Calculated properties

orthorhombic La3Sn4 (#63) by DFT (r2SCAN) → unit cell volume (28 atoms) 877.5 Å³
triclinic Ba4Hg5O8I2 (#2) by DFT (r2SCAN) → conventional cell volume (19 atoms) 479.2 Å³
Y2TaNbSn2 (P-4m2) by HSE03 → unit cell volume (6 atoms) 142.7 Å³, volume per atom 23.79 Å³
hexagonal Lu4SnC2Sb (#187) by hybrid DFT (HSE06) → cell volume V (Z = 1) 164.9 Å³, volume per atom 20.61 Å³
anti-ReO3-type Na3N by DFT (LDA) → cell volume 98.40 Å³, number of formula units Z 1
TiAu6Pb (C2/m) by PET-OMAD-S (machine-learned potential) → volume of the unit cell 295.9 Å³, number of formula units Z 2
orthorhombic Ti3MnB4 (#47) by DFT (r2SCAN) → volume of the conventional unit cell (Z = 1) 77.84 Å³
hexagonal Cr2Be3Si (#194) by DFT (r2SCAN) → volume of the unit cell (Z = 2) 120.2 Å³
dolomite-type SrMg(CO3)2 by r2SCAN+rVV10 → unit cell volume (hexagonal axes, 30 atoms) 339.0 Å³, volume per atom 11.30 Å³
orthorhombic BaSn2S5 (#56) by vdW-DF2 → volume of the conventional unit cell (Z = 4) 903.4 Å³, volume per atom 28.23 Å³
CdZnSe2 (R-3m) by DFT (PBE) → cell volume V (hexagonal axes) 257.6 Å³, number of atoms in the cell 12
orthorhombic TiCoPtCu (#47) by EAM (force field) (remark: doubtful: it relaxed to a cell whose proportions differ from the given one's by over 8%) → cell volume 53.70 Å³, number of atoms in the cell 4
tetragonal Tl2VF6 (#139) by DFT (r2SCAN) → conventional cell volume (Z = 2) 309.4 Å³
C6H15N3O7 (C2/c) by r2SCAN+rVV10 → unit-cell volume (124 atoms) 990.8 Å³
tetragonal Zr2AgAl (#123) by OFR2 → unit cell volume 75.82 Å³, number of atoms in the cell 4
tetragonal SiGeS4 (#88) by rev-vdW-DF2 → volume of the conventional unit cell 516.1 Å³, number of atoms in the cell 24
SrSbO2Cl (Cmcm) by MACE-MPA-0 (machine-learned potential) → volume of the unit cell 391.3 Å³, number of formula units Z 4
tetragonal Nb2Ni4Al3Ge3 (#139) by MACE-MPA-0 (machine-learned potential) → cell volume V (24 atoms) 329.8 Å³
triclinic LiY15In15AsO48 (#1) by hybrid DFT (HSE06) → conventional cell volume (Z = 1) 1015 Å³
triclinic Cs6Sn2Bi5Sb (#1) by DFT (PBEsol) (remark: doubtful: it relaxed to a cell whose proportions differ from the given one's by over 8%) → volume of the conventional unit cell 640.7 Å³, number of formula units Z 1, volume per atom 45.77 Å³
cubic ZnAg3 (#221) by OFR2 → unit cell volume (Z = 1) 64.30 Å³, volume per atom 16.07 Å³
wurtzite HgTe by DFT (PBEsol) → unit-cell volume (Z = 2) 138.5 Å³, volume per atom 34.63 Å³
triclinic C6H12N2O4Pd (#2) by r2SCAN+rVV10 → unit-cell volume 414.0 Å³, number of atoms in the cell 50
tetragonal In2B2P3As (#115) by OFR2 → cell volume 146.1 Å³, number of formula units Z 1, volume per atom 18.27 Å³